DFT results

monoclinic ordered Ta₀.₅Nb₀.₅ON in C2/m | DFT-r2SCAN | electron–LO-phonon coupling constant α_e 1.73 | electron polaron binding energy 155 meV | m*_pol (electron) 1.7 mₑ | mean longitudinal optical phonon energy 88 meV
monoclinic ZnEuB₅O₁₀ in P2₁/c | DFT-r2SCAN | m_h* along b 7.7 mₑ | hole effective mass at 10° from the normal to the bc plane 14 mₑ | hole mass 10° off the c-axis 24 mₑ
amorphous Si36B35Y29 oxide | r2SCAN+rVV10 (remark: a learned potential made the glass) | Cahill-Pohl lower limit to the thermal conductivity at 300 K 1.0 W/(m·K) | high-temperature amorphous limit of thermal conductivity (Cahill–Pohl) 1.1 W/(m·K) | speed of sound (longitudinal) 5.26 km s⁻¹ | transverse sound speed c_T 2.94 km s⁻¹
KBS4O12Cl4 in Cc | DFT-r2SCAN | powder d_eff 0.22 pm/V | maximum second-order NLO coefficient d for co-polarized fundamental and SH waves 0.35 pm/V | Miller's ratio 0.127 pm/V
orthorhombic Cu₂Zr₂Si₃ in Cmcm | DFT-r2SCAN | imaginary part of the interband dielectric function at 0.5 eV 70 | imaginary part of the interband dielectric function at 0.75 eV 45 | imaginary part of the interband dielectric function at 1 eV 32 | imaginary part of the interband dielectric function at 1.25 eV 30 | imaginary part of the interband dielectric function at 1.5 eV 22 | imaginary part of the interband dielectric function at 2 eV 23
monoclinic MgAg₂SiSe₃S in Cm, substitutional Al impurity at the Mg site, defect formation energy minimized over growth conditions | r2SCAN with HSE06 band edges (remark: further charges may be stable) | formation energy for E_F in the middle of the band gap 0.74 eV
rhombohedral TiSiC₂ in R3m | r2SCAN+rVV10 | DOS within ~0.2 eV of E_F 0.364 states/eV per atom
orthorhombic Ni₂MgLa₂ in Cmmm | DFT-r2SCAN | width of the energy range where the principal components of Re ε differ in sign 0.00 eV | average imaginary part of the interband relative permittivity (800–2500 nm) 37